Calculated properties

When hexagonal RhB is calculated with fully quasi-harmonic phonons in HSE06 (with r²SCAN's k-mesh correction), the directionally averaged coefficient of linear thermal expansion at 300 K from HSE06 within the full quasiharmonic approximation is 7.9 ppm/K.